DFT results

We ran rVV10 on C6H8N2O4S [P21/m, No. 11] and found that its cell volume V is 426.8 Å³ and its number of atoms in the cell is 42.
We ran r2SCAN+D3(BJ) on NaIrS2 [P-3m1, No. 164] and found that its cell volume V is 70.29 Å³ and its number of formula units Z is 1.
When MgZnBeO3 [Cc, No. 9] is calculated with r2SCAN, the cell volume V is 232.1 Å³ and the number of atoms in the cell is 24.
We ran PBEsol on Al3B2As5 [Imm2, No. 44] and found that its cell volume V (20 atoms) is 375.6 Å³.
We ran r2SCAN on Y3NiPd [P2/m, No. 10] and found that its cell volume V (Z = 4) is 475.4 Å³ and its volume per atom is 23.77 Å³.
When BiNi3F12 [Im-3m] is calculated with PBE+U, the cell volume V is 510.4 Å³ and the number of atoms in the cell is 32.
We ran r2SCAN+rVV10 on BiPtTe [P3m1, No. 156] and found that its cell volume V (3 atoms) is 77.40 Å³.
When AlB3P4 [Pmm2, No. 25] is calculated with PBE+D3(BJ), the cell volume V (8 atoms) is 135.6 Å³.
We ran r2SCAN+D3(BJ) on HfZrS4 [P2/m, No. 10] and found that its cell volume V is 273.6 Å³ and its number of atoms in the cell is 12.
We ran PBEsol on WTaGe2Si2 [P4/mmm, No. 123] and found that its cell volume V is 87.53 Å³, its number of atoms in the cell is 6 and its volume per atom is 14.59 Å³.
We ran LDA on Be2SnSiN4 [I-4] and found that its cell volume V is 150.1 Å³, its number of atoms in the cell is 16 and its volume per atom is 9.382 Å³.
We ran PBEsol on Rh2InSn [I4/mmm] and found that its cell volume V is 132.2 Å³ and its number of atoms in the cell is 8.
When Cd2STe [P3m1] is calculated with r2SCAN, the cell volume V (8 atoms) is 241.5 Å³.
We ran r2SCAN+rVV10 on Lu2ZrSb2 [Pnma, No. 62] and found that its cell volume V is 512.2 Å³ and its number of formula units Z is 4.
When Zr3C [Fddd, No. 70] is calculated with r2SCAN, the cell volume V (Z = 16) is 1245 Å³.
We ran PBE on chalcopyrite magnesium silicon nitride [I-42d, No. 122] and found that its cell volume V (16 atoms) is 172.7 Å³.